hexagonal Sc4AuGeC2 [No. 187] by r2SCAN meta-GGA -> ε′(633 nm) 6.3, imaginary permittivity ε″ at 633 nm 24
monoclinic CaPt3Si2 [No. 12] by r2SCAN meta-GGA -> ε′(633 nm) -6.8, imaginary permittivity ε″ at 633 nm 17
hexagonal Lu5Sn3O [No. 193] by r2SCAN meta-GGA -> ε′(633 nm) 9.7, imaginary permittivity ε″ at 633 nm 16
tetragonal La2Cu4Ge3As [No. 99] by r2SCAN meta-GGA -> ε′(633 nm) 5.4, imaginary permittivity ε″ at 633 nm 17
tetragonal SmZn12 [No. 139] by r2SCAN meta-GGA -> ε′(633 nm) 4.9, imaginary permittivity ε″ at 633 nm 35
YRu3Si2 [P6/mmm] by r2SCAN meta-GGA -> ε′(633 nm) -5.7, imaginary permittivity ε″ at 633 nm 10
tetragonal ErCo2Ge2 [No. 139] by r2SCAN meta-GGA -> ε′(633 nm) 1.7, imaginary permittivity ε″ at 633 nm 14
Y2RuSn2 [Ibam] by r2SCAN meta-GGA -> ε′(633 nm) 1.4, imaginary permittivity ε″ at 633 nm 14
monoclinic VSbO2 [No. 12] by r2SCAN+U -> ε′(633 nm) -9.4, imaginary permittivity ε″ at 633 nm 4.9
SrMg2PtSi [I4mm] by r2SCAN meta-GGA -> ε′(633 nm) -2.0, imaginary permittivity ε″ at 633 nm 18
orthorhombic ZrTaMo2 [No. 44] by r2SCAN meta-GGA -> ε′(633 nm) -0.78, imaginary permittivity ε″ at 633 nm 28
orthorhombic Ti2Au8Al [No. 71] by r2SCAN meta-GGA -> ε′(633 nm) 1.8, imaginary permittivity ε″ at 633 nm 20
tetragonal Ba2ZnGa4Al3 [No. 115] by r2SCAN meta-GGA -> ε′(633 nm) 3.7, imaginary permittivity ε″ at 633 nm 25
rhombohedral CoPdGe4 [No. 166] by r2SCAN meta-GGA -> ε′(633 nm) -1.8, imaginary permittivity ε″ at 633 nm 19
orthorhombic La3Ir2Si2 [No. 63] by r2SCAN meta-GGA -> ε′(633 nm) 3.9, imaginary permittivity ε″ at 633 nm 16
tetragonal Ba2MnS4 [No. 139] by r2SCAN+rVV10 -> ε′(633 nm) 5.7, imaginary permittivity ε″ at 633 nm 4.6
tetragonal La2Ni4GaSb3 [No. 115] by r2SCAN meta-GGA -> ε′(633 nm) 3.8, imaginary permittivity ε″ at 633 nm 15
tetragonal Ni4RhZn5 [No. 123] by r2SCAN meta-GGA -> ε′(633 nm) -7.0, imaginary permittivity ε″ at 633 nm 15
hexagonal ReB2 [P63/mmc] by r2SCAN meta-GGA -> ε′(633 nm) 16, imaginary permittivity ε″ at 633 nm 6.2
tetragonal La2Au3ZnIn4 [No. 115] by r2SCAN meta-GGA -> ε′(633 nm) -5.0, imaginary permittivity ε″ at 633 nm 17
SrMgAu4Zn2 [R-3m] by r2SCAN meta-GGA -> ε′(633 nm) -16, imaginary permittivity ε″ at 633 nm 12
tetragonal Ca2PdPt4Sn3 [No. 115] by r2SCAN meta-GGA -> ε′(633 nm) -6.6, imaginary permittivity ε″ at 633 nm 15
triclinic Mg4Ga2Sn3 [No. 2] by r2SCAN meta-GGA -> ε′(633 nm) -16, imaginary permittivity ε″ at 633 nm 15
orthorhombic LaNiAu2 [No. 63] by r2SCAN meta-GGA -> ε′(633 nm) -0.30, imaginary permittivity ε″ at 633 nm 19